## AgGeInS4 (space group Pnma, No. 62)
r2SCAN results
unit-cell volume: 620.8 Å³
number of formula units Z: 4